Computed values

At the DFT (r2SCAN) level, iridium aluminum silicide (IrAlSi) [#64] shows a conventional cell volume of 714.2 Å³, a number of atoms in the cell of 48 and a volume per atom of 14.88 Å³. According to DFT (PBEsol), gadolinium aluminum oxide (GdAlO₃) [#12] has a cell volume (Z = 4) of 257.8 Å³ and a volume per atom of 12.89 Å³. According to optB88-vdW, Mg₄As₂S [#123] has a unit cell volume of 157.5 Å³, a number of formula units Z of 1 and a volume per atom of 22.50 Å³. According to DFT (PBEsol), copper magnesium molybdenum nitride (CuMg₄Mo₆N₁₂) [#149] has a volume of the unit cell (23 atoms) of 227.7 Å³. According to DFT (PBEsol), YRh2Sn [P63/mmc] has a cell volume V of 151.1 Å³, a number of atoms in the cell of 8 and a volume per atom of 18.88 Å³. According to DFT (PBE), vanadium oxide (VO₂) [#87] has a unit cell volume (Z = 8) of 291.3 Å³. According to DFT (r2SCAN), iridium zinc silicide (Ir₆Zn₅Si) [#71] has a unit cell volume of 321.4 Å³, a number of formula units Z of 2 and a volume per atom of 13.39 Å³. At the DFT (r2SCAN) level, tsumoite (BiTe) shows a unit cell volume of 435.2 Å³ and a number of atoms in the cell of 12. According to hybrid DFT (HSE06), intermetallic TaTiW₂Mo₂ [#139] has a cell volume (Z = 4) of 381.1 Å³. According to MACE-MPA-0 (machine-learned potential), titanium molybdenum vanadium oxide (TiMoVO₆) [#163] has a volume of the conventional unit cell of 198.5 Å³ and a number of atoms in the cell of 18. At the r²SCAN+D3(BJ) level, niobium tin molybdenum selenide (Nb₂SnMoSe₈) [#25] shows a unit cell volume (12 atoms) of 274.8 Å³. At the DFT (PBEsol) level, YGaOSe₂ [#129] shows a unit cell volume of 189.6 Å³ and a number of formula units Z of 2. According to PET-OMat-S (machine-learned potential), Al5In3P2As2Sb4 [Cm] has a cell volume V of 896.0 Å³ and a number of formula units Z of 2. At the r²SCAN+rVV10 level, strontium lanthanum tin oxide (Sr₂LaSnO) [#123] shows a volume of the conventional unit cell of 131.1 Å³ and a number of atoms in the cell of 5. According to DFT (PBEsol), strontium aluminum germanide (SrAl₂Ge₂) [#164] has a cell volume V (5 atoms) of 114.2 Å³ and a volume per atom of 22.85 Å³. At the DFT (r2SCAN) level, scandium iridium carbide (Sc₃IrC₄) [#12] shows a volume of the unit cell (Z = 4) of 371.2 Å³. At the DFT (r2SCAN) level, Ca₁₂Ga₈Al₃Si₁₂AsN₃₆ [#1] shows a unit cell volume of 866.9 Å³ and a number of formula units Z of 1. At the DFT (r2SCAN) level, HfZrSiGe [#6] shows a cell volume of 142.3 Å³ and a number of formula units Z of 2. At the hybrid DFT (HSE06) level, Tl₂PbF₂I₄ [#139] shows a unit cell volume of 630.1 Å³ and a number of atoms in the cell of 18. According to DFT (PBEsol), CuScO2 [P-6m2] has a unit-cell volume (4 atoms) of 47.91 Å³. According to DFT (r2SCAN), intermetallic DyZnGa [#194] has a unit cell volume (Z = 4) of 238.1 Å³ and a volume per atom of 19.84 Å³. According to PET-OMAD-S (machine-learned potential), calcium tin telluride (Ca₂SnTe₃) [#71] has a volume of the unit cell (12 atoms) of 376.4 Å³. At the DFT (r2SCAN) level, zirconium niobium nitride (ZrNb₃N₄) [#187] shows a unit cell volume of 87.67 Å³ and a number of atoms in the cell of 8. According to optB88-vdW, strontium ruthenium iridium selenide (SrRuIrSe₆) [#149] has a unit cell volume (Z = 1) of 221.3 Å³.